DFT-PBEsol run on LaMnPt (Pnma) finished: maximum local magnetic moment = 3.62 μ_B, μ0M = 0.00 T, spin polarization ratio at the Fermi energy (absolute value) = 0.0 %, FM stabilisation energy against the most favourable competing order = -21 meV per magnetic atom
DFT-r2SCAN run on FeCrO3 (Pnma) finished: maximum local magnetic moment = 3.53 μ_B, μ0M = 0.00 T, FM stabilisation energy against the most favourable competing order = -227 meV per magnetic atom